Simulation summary

Q: What does r2SCAN meta-GGA give for CuAlTeSe (I212121)?
A: The main Raman peak position is 173 1/cm, the area percentage of the strongest Raman peak is 42, the scattering efficiency of the most intense Raman band is 2600 ×10⁻⁹ per cm per sr, the total Raman scattering efficiency is 6100 ×10⁻⁹ per cm per sr and the Tr(ε_∞)/3 is 7.84.

Task: estimate the r2SCAN+rVV10 and r2SCAN result for Al₂PSb (P-4m2, no. 115).
Answer: main Raman peak position 375 1/cm, area percentage of the strongest Raman peak 74, scattering efficiency of the most intense Raman band 2300 ×10⁻⁹ per cm per sr, total Raman scattering efficiency 3100 ×10⁻⁹ per cm per sr and Tr(ε_∞)/3 8.91

Q: What does r2SCAN meta-GGA give for ClO₈Pr₃Si₂ (C2/c, no. 15)?
A: The main Raman peak position is 837 1/cm, the area percentage of the strongest Raman peak is 16, the scattering efficiency of the most intense Raman band is 36 ×10⁻⁹ per cm per sr, the total Raman scattering efficiency is 220 ×10⁻⁹ per cm per sr and the Tr(ε_∞)/3 is 3.52.

Task: estimate the r2SCAN meta-GGA result for Bi10Mo3O24 (C2).
Answer: main Raman peak position 877 1/cm, area percentage of the strongest Raman peak 20, scattering efficiency of the most intense Raman band 650 ×10⁻⁹ per cm per sr, total Raman scattering efficiency 3200 ×10⁻⁹ per cm per sr and Tr(ε_∞)/3 5.14

Task: estimate the r2SCAN+rVV10 and r2SCAN result for MgTe₃Zn₂ (Cc, no. 9).
Answer: main Raman peak position 75 1/cm, area percentage of the strongest Raman peak 19, scattering efficiency of the most intense Raman band 36 ×10⁻⁹ per cm per sr, total Raman scattering efficiency 190 ×10⁻⁹ per cm per sr and Tr(ε_∞)/3 6.72

Task: estimate the r2SCAN+rVV10 and r2SCAN result for Au₂GeS₃ (Cmc2₁, no. 36).
Answer: main Raman peak position 300 1/cm, area percentage of the strongest Raman peak 22, scattering efficiency of the most intense Raman band 1700 ×10⁻⁹ per cm per sr, total Raman scattering efficiency 7800 ×10⁻⁹ per cm per sr and Tr(ε_∞)/3 6.79

Q: What does r2SCAN+rVV10 and r2SCAN give for MoO₃ (Pc, no. 7)?
A: The main Raman peak position is 645 1/cm, the area percentage of the strongest Raman peak is 12, the scattering efficiency of the most intense Raman band is 2000 ×10⁻⁹ per cm per sr, the total Raman scattering efficiency is 16000 ×10⁻⁹ per cm per sr and the Tr(ε_∞)/3 is 5.52.
Measurements on MoO3 (Pnma) find an electronic permittivity of 5 (300 K, average over directions).

Task: estimate the r2SCAN meta-GGA result for La₃O₂₄Y₁₃ (P1, no. 1).
Answer: main Raman peak position 355 1/cm, area percentage of the strongest Raman peak 13, scattering efficiency of the most intense Raman band 34 ×10⁻⁹ per cm per sr, total Raman scattering efficiency 270 ×10⁻⁹ per cm per sr and Tr(ε_∞)/3 3.82

Q: What does r2SCAN meta-GGA give for β-GaHO₂?
A: The main Raman peak position is 2777 1/cm, the area percentage of the strongest Raman peak is 39, the scattering efficiency of the most intense Raman band is 89 ×10⁻⁹ per cm per sr, the total Raman scattering efficiency is 230 ×10⁻⁹ per cm per sr and the Tr(ε_∞)/3 is 3.64.

Q: What does r2SCAN meta-GGA give for Cu₃NbS₂Se₂ (Cmm2, no. 35)?
A: The main Raman peak position is 290 1/cm, the area percentage of the strongest Raman peak is 30, the scattering efficiency of the most intense Raman band is 1500 ×10⁻⁹ per cm per sr, the total Raman scattering efficiency is 5000 ×10⁻⁹ per cm per sr and the Tr(ε_∞)/3 is 6.56.

Task: estimate the r2SCAN meta-GGA result for Au₂F₈Sr (I422, no. 97).
Answer: main Raman peak position 579 1/cm, area percentage of the strongest Raman peak 41, scattering efficiency of the most intense Raman band 150 ×10⁻⁹ per cm per sr, total Raman scattering efficiency 360 ×10⁻⁹ per cm per sr and Tr(ε_∞)/3 2.41

Task: estimate the r2SCAN meta-GGA result for C₂CaO₆Sr (Pmc2₁, no. 26).
Answer: main Raman peak position 270 1/cm, area percentage of the strongest Raman peak 15, scattering efficiency of the most intense Raman band 22 ×10⁻⁹ per cm per sr, total Raman scattering efficiency 150 ×10⁻⁹ per cm per sr and Tr(ε_∞)/3 2.69

Q: What does r2SCAN+rVV10 and r2SCAN give for Br₈Hg₂PdRb₂ (C2/m, no. 12)?
A: The main Raman peak position is 176 1/cm, the area percentage of the strongest Raman peak is 36, the scattering efficiency of the most intense Raman band is 1400 ×10⁻⁹ per cm per sr, the total Raman scattering efficiency is 3900 ×10⁻⁹ per cm per sr and the Tr(ε_∞)/3 is 3.95.

Q: What does r2SCAN meta-GGA give for Ag2ZnAlF7 (Imma)?
A: The main Raman peak position is 215 1/cm, the area percentage of the strongest Raman peak is 32, the scattering efficiency of the most intense Raman band is 4.0 ×10⁻⁹ per cm per sr, the total Raman scattering efficiency is 13 ×10⁻⁹ per cm per sr and the Tr(ε_∞)/3 is 2.51.

Task: estimate the r2SCAN meta-GGA result for monoclinic Cu₂S₃Si.
Answer: main Raman peak position 500 1/cm, area percentage of the strongest Raman peak 34, scattering efficiency of the most intense Raman band 5000 ×10⁻⁹ per cm per sr, total Raman scattering efficiency 15000 ×10⁻⁹ per cm per sr and Tr(ε_∞)/3 8.04

Task: estimate the r2SCAN meta-GGA result for monoclinic Ga₂Se₃.
Answer: main Raman peak position 149 1/cm, area percentage of the strongest Raman peak 42, scattering efficiency of the most intense Raman band 3200 ×10⁻⁹ per cm per sr, total Raman scattering efficiency 7700 ×10⁻⁹ per cm per sr and Tr(ε_∞)/3 6.94
As measured, Ga2Se3 (phase not stated) has an electronic permittivity of 8.9.